Simulation summary

| Compound | Symmetry | Method | Result |
|---|---|---|---|
| Al3Cr | No. 139 | r²SCAN | unit-cell volume (Z = 2) 117.6 Å³ |
| L12 TiAl3 | Pm-3m | r²SCAN | unit cell volume (Z = 1) 61.83 Å³ |